Computed values

KCoNb2O7 [Pmc21]
functional: DFT-r2SCAN
total magnetic moment per formula unit: 0.00 μB